Simulation summary

cubic WMnFeAl intermetallic in #216; r2SCAN; unit-cell volume 196.8 Å³; number of atoms in the cell 16
tetragonal NbRu5CoAl5 intermetallic in #119; PET-OMat-S (machine-learned potential); unit cell volume 329.4 Å³; number of atoms in the cell 24
Mo5RuPtAl in Pmm2; r2SCAN; volume of the unit cell 120.7 Å³; number of atoms in the cell 8
MgIr3B2 in P6/mmm; r2SCAN; unit cell volume 78.66 Å³; number of atoms in the cell 6
cubic ordered Hf0.75Ti0.25C in #221; r2SCAN; volume of the unit cell (8 atoms) 95.84 Å³
cubic Li2NdGa intermetallic in #225; r2SCAN; unit-cell volume 306.2 Å³; number of formula units Z 4
orthorhombic Lu4Se3O4 in #38; MACE-MPA-0 (machine-learned potential); cell volume V 374.1 Å³; number of formula units Z 2
monoclinic Sn7MoO16 (tin molybdenum oxide) in #5; PBEsol; unit-cell volume 572.6 Å³; number of formula units Z 2
orthorhombic Ti3Ru2Ir3Si2O20 in #65; r2SCAN+U; volume of the conventional unit cell 595.2 Å³; number of atoms in the cell 60; volume per atom 9.920 Å³
monoclinic Sc5InN6 (scandium indium nitride) in #12; r2SCAN; unit cell volume (Z = 2) 280.2 Å³; volume per atom 11.68 Å³
hexagonal Hf5SnC6 (hafnium tin carbide) in #189; PET-MAD-S 1.6 (machine-learned potential); unit cell volume 179.7 Å³; number of atoms in the cell 12; volume per atom 14.97 Å³
BaMgAs2 in Imm2; r2SCAN; unit cell volume 438.6 Å³; number of atoms in the cell 16; volume per atom 27.41 Å³